| compound | space group | method | result |
|---|---|---|---|
| Mg2InVN4 | Pmn21 | DFT-r2SCAN | 5s orbital population per In atom (occupied states) 0.8; normalized first moment of the occupied In 5s projected density of states about the VBM -6.44 eV; 5p orbital population per In atom (occupied states) 1.0; normalized first moment of the occupied In 5p projected density of states about the VBM -2.86 eV; 3d orbital population per V atom (occupied states) 3.1; normalized first moment of the occupied V 3d projected density of states about the VBM -2.60 eV |
| La3InGa2 | No. 123 | DFT-r2SCAN | 5p orbital population per In atom (occupied states) 1.9; mean energy of the filled indium 5p states measured from the Fermi level -1.45 eV; 4s orbital population per Ga atom (occupied states) 1.2; mean energy of the filled gallium 4s states measured from the Fermi level -5.92 eV; 4p orbital population per Ga atom (occupied states) 1.9; mean energy of the filled gallium 4p states measured from the Fermi level -1.47 eV |
| V6GaSi | No. 200 | DFT-r2SCAN | 3p orbital population per Si atom (occupied states) 3.2; mean energy of the filled silicon 3p states measured from the Fermi level -3.58 eV |
| Ge2ON2 | No. 36 | DFT-r2SCAN | 2p orbital population per N atom (occupied states) 4.4; normalized first moment of the occupied N 2p projected density of states about the VBM -3.01 eV |
| Cr2MnSnN | No. 123 | DFT-r2SCAN | 5p orbital population per Sn atom (occupied states) 3.2; mean energy of the filled tin 5p states measured from the Fermi level -3.55 eV; 2p orbital population per N atom (occupied states) 4.3; mean energy of the filled nitrogen 2p states measured from the Fermi level -5.50 eV |
| ordered BaPd3As0.5P0.5 | No. 166 | DFT-r2SCAN | 4p orbital population per As atom (occupied states) 3.9; mean energy of the filled arsenic 4p states measured from the Fermi level -3.74 eV; 3p orbital population per P atom (occupied states) 3.8; mean energy of the filled phosphorus 3p states measured from the Fermi level -4.42 eV |
| Ba2Pd6InP | No. 166 | DFT-r2SCAN | 5p orbital population per Ba atom (occupied states) 6.0; mean energy of the filled barium 5p states measured from the Fermi level -13.55 eV; 4d orbital population per Pd atom (occupied states) 9.4; mean energy of the filled palladium 4d states measured from the Fermi level -2.56 eV; 5s orbital population per In atom (occupied states) 1.3; mean energy of the filled indium 5s states measured from the Fermi level -6.02 eV |
| Cs6AgCl5 | No. 12 | r2SCAN+rVV10 | 5p orbital population per Cs atom (occupied states) 6.0; normalized first moment of the occupied Cs 5p projected density of states about the VBM -8.44 eV; 4d orbital population per Ag atom (occupied states) 10; normalized first moment of the occupied Ag 4d projected density of states about the VBM -2.77 eV; 3p orbital population per Cl atom (occupied states) 5.8; normalized first moment of the occupied Cl 3p projected density of states about the VBM -2.85 eV |
| In2Ga3Bi2 | C2/m | r2SCAN+rVV10 | 6s orbital population per Bi atom (occupied states) 1.7; mean energy of the filled bismuth 6s states measured from the Fermi level -10.64 eV; 6p orbital population per Bi atom (occupied states) 3.0; mean energy of the filled bismuth 6p states measured from the Fermi level -2.83 eV |
| C4H7NO4 | No. 4 | r2SCAN+rVV10 | 2p orbital population per C atom (occupied states) 2.4; normalized first moment of the occupied C 2p projected density of states about the VBM -5.25 eV; 1s orbital population per H atom (occupied states) 0.6; normalized first moment of the occupied H 1s projected density of states about the VBM -6.05 eV; 2p orbital population per O atom (occupied states) 4.7; normalized first moment of the occupied O 2p projected density of states about the VBM -3.10 eV |
| Cr2OCl2 | No. 70 | r2SCAN+U | 3d orbital population per Cr atom (occupied states) 4.5; normalized first moment of the occupied Cr 3d projected density of states about the VBM -1.46 eV; 2p orbital population per O atom (occupied states) 5.1; normalized first moment of the occupied O 2p projected density of states about the VBM -4.32 eV; 3p orbital population per Cl atom (occupied states) 5.5; normalized first moment of the occupied Cl 3p projected density of states about the VBM -3.91 eV |
| Ba3Zn2Ga2 | No. 12 | DFT-r2SCAN | 4p orbital population per Ga atom (occupied states) 3.1; mean energy of the filled gallium 4p states measured from the Fermi level -1.53 eV |